Simulation summary

formula & space group & theory & remark & E_mix (ref. SnGe and SnSi, both Cm) [meV atom⁻¹] \\
\hline
Sn₅Si₃Ge₂ & Cm, monoclinic & HSEsol & doubtful: it includes the strain energy of another functional's geometry & 7.268 \\